When electron carriers in Cu2InAlSe2S2 [P1, No. 1] is calculated with r²SCAN + SOC (remark: The undoped crystal's own electrons and holes change the coefficient by 10 μV/K or more up to 10¹⁸ per cm³ at 900 K, and the second set's often at heavier doping and lower temperature too. Those values hang on the gap, and on giving electrons and holes the same relaxation time. r2SCAN usually makes a gap too narrow. HSE06 gives these bands a gap of 1.71 eV), the maximum S²σ/τ at 900 K for abs(S) ≥ 100 μV/K is 7.6 ×10¹⁰ W/(m K² s). When holes in MgZn2O3 [Cc] is calculated with HSE06 + SOC, the (S²σ/τ)_max at room temperature is 24 ×10¹⁰ W/(m K² s), the (S²σ/τ)_max at T = 600 K is 52 ×10¹⁰ W/(m K² s) and the (S²σ/τ)_max at T = 900 K is 68 ×10¹⁰ W/(m K² s). When p-type carriers in Cu2GaAlO4 [P-3m1, No. 164] is calculated with HSE06 + SOC, the (S²σ/τ)_max at room temperature is 48 ×10¹⁰ W/(m K² s), the (S²σ/τ)_max at T = 600 K is 84 ×10¹⁰ W/(m K² s) and the (S²σ/τ)_max at T = 900 K is 110 ×10¹⁰ W/(m K² s). We ran HSE06 + SOC on electrons in MgZn3S4 [I-42m] and found that its (S²σ/τ)_max at room temperature is 1.9 ×10¹⁰ W/(m K² s), its (S²σ/τ)_max at T = 600 K is 5.2 ×10¹⁰ W/(m K² s) and its (S²σ/τ)_max at T = 900 K is 9.4 ×10¹⁰ W/(m K² s). We ran HSE06 + SOC on p-type carriers in Hg2P2O7·2H2O [P-1, No. 2] (remark: The holes are so heavy that they may hop rather than move in bands, which the calculation assumes) and found that its (S²σ/τ)_max at room temperature is 6.9 ×10¹⁰ W/(m K² s), its (S²σ/τ)_max at T = 600 K is 6.7 ×10¹⁰ W/(m K² s) and its (S²σ/τ)_max at T = 900 K is 6.5 ×10¹⁰ W/(m K² s). We ran r²SCAN + SOC on holes in BiS2 [P21] (remark: The undoped crystal's own electrons and holes change the coefficient by 10 μV/K or more up to 10¹⁸ per cm³ at 600 K and up to 10¹⁹ at 900 K, and the second set's often at heavier doping and lower temperature too. Those values, of which some even have their sign reversed, hang on the gap, and on giving electrons and holes the same relaxation time. r2SCAN usually makes a gap too narrow. HSE06 gives these bands a gap of 0.96 eV) and found that its (S²σ/τ)_max at room temperature is 21 ×10¹⁰ W/(m K² s), its (S²σ/τ)_max at T = 600 K is 37 ×10¹⁰ W/(m K² s) and its (S²σ/τ)_max at T = 900 K is 42 ×10¹⁰ W/(m K² s). We ran r²SCAN + SOC on electron carriers in CaAl2Si2-type BaCd2As2 (remark: The undoped crystal's own electrons and holes change the coefficient by 10 μV/K or more up to 10¹⁸ per cm³ at 900 K, and the second set's often at heavier doping and lower temperature too. Those values hang on the gap, and on giving electrons and holes the same relaxation time. r2SCAN usually makes a gap too narrow. HSE06 gives these bands a gap of 0.88 eV) and found that its (S²σ/τ)_max at room temperature is 6.7 ×10¹⁰ W/(m K² s), its (S²σ/τ)_max at T = 600 K is 18 ×10¹⁰ W/(m K² s) and its (S²σ/τ)_max at T = 900 K is 43 ×10¹⁰ W/(m K² s). When p-type carriers in Cd2(SO4)(OH)2 [C2/c, No. 15] is calculated with HSE06 + SOC, the (S²σ/τ)_max at room temperature is 10 ×10¹⁰ W/(m K² s), the (S²σ/τ)_max at T = 600 K is 21 ×10¹⁰ W/(m K² s) and the (S²σ/τ)_max at T = 900 K is 25 ×10¹⁰ W/(m K² s). We ran r²SCAN + SOC on p-type carriers in YMgScS4 [Imma, No. 74] and found that its (S²σ/τ)_max at room temperature is 12 ×10¹⁰ W/(m K² s), its (S²σ/τ)_max at T = 600 K is 35 ×10¹⁰ W/(m K² s) and its (S²σ/τ)_max at T = 900 K is 50 ×10¹⁰ W/(m K² s). We ran r²SCAN + SOC on p-type carriers in LiTaO2 [P6_3/mmc, No. 194] and found that its maximum S²σ/τ at 600 K for abs(S) ≥ 100 μV/K is 11 ×10¹⁰ W/(m K² s). We ran r²SCAN + SOC on electron carriers in Ba2Zn2ClF7 [P2_1/m, No. 11] and found that its (S²σ/τ)_max at room temperature is 3.1 ×10¹⁰ W/(m K² s), its (S²σ/τ)_max at T = 600 K is 8.5 ×10¹⁰ W/(m K² s) and its (S²σ/τ)_max at T = 900 K is 15 ×10¹⁰ W/(m K² s). When electron carriers in Al2BiSb [I-42d, No. 122] is calculated with r²SCAN + SOC (remark: The undoped crystal's own electrons and holes change the coefficient by 10 μV/K or more up to 10¹⁸ per cm³ at 900 K, and the second set's often at heavier doping and lower temperature too. Those values hang on the gap, and on giving electrons and holes the same relaxation time. r2SCAN usually makes a gap too narrow. HSE06 gives these bands a gap of 0.86 eV), the (S²σ/τ)_max at room temperature is 22 ×10¹⁰ W/(m K² s), the (S²σ/τ)_max at T = 600 K is 66 ×10¹⁰ W/(m K² s) and the (S²σ/τ)_max at T = 900 K is 120 ×10¹⁰ W/(m K² s).